Computed values

At the DFT-r2SCAN level, Ca2GeSiN4 [I-4, #82] shows a volume of the unit cell of 201.4 Å³ and a number of formula units Z of 2.